Computed values

| formula | symmetry | case | functional | remark | result |
|---|---|---|---|---|---|
| tetragonal silicon diselenide | I4/mcm | F replacing Se (F_Se), in the growth that favours it most | r2SCAN+rVV10 with HSE06 band edges | - | energy of formation for net charge +1 with the electron chemical potential at the VBM 1.10 eV; energy of formation for net charge 0 with the electron chemical potential at the VBM 1.70 eV; energy of formation for net charge -1 with the electron chemical potential at the VBM 3.46 eV |
| alpha-alumina | R-3c | Fe in an interstitial position (Feᵢ), in the growth that favours it most | r2SCAN with HSE06 band edges | further charges may be stable | energy of formation for net charge -2 with the electron chemical potential at the VBM 24.30 eV; energy of formation for net charge -3 with the electron chemical potential at the VBM 33.10 eV; energy of formation for net charge -4 with the electron chemical potential at the VBM 41.35 eV |
| triclinic C₁₆H₁₂N₂O₈ | P-1 | Cl replacing O (Cl_O), site 2i at 0.31 0.17 0.72, in equilibrium with the phases into which the crystal would decompose | r2SCAN+rVV10 with HSE06 band edges | - | energy of formation for net charge +1 with the electron chemical potential at the VBM -0.14 eV; energy of formation for net charge 0 with the electron chemical potential at the VBM 0.88 eV; energy of formation for net charge -1 with the electron chemical potential at the VBM 3.99 eV |
| 2H-MoS2 | P63/mmc | Co on Mo's site, in the growth that favours it most | r2SCAN+rVV10 with HSE06 band edges | - | energy of formation for net charge +1 with the electron chemical potential at the VBM 2.68 eV; energy of formation for net charge 0 with the electron chemical potential at the VBM 2.74 eV; energy of formation for net charge -1 with the electron chemical potential at the VBM 3.41 eV; energy of formation for net charge -2 with the electron chemical potential at the VBM 4.41 eV; energy of formation for net charge -3 with the electron chemical potential at the VBM 6.25 eV |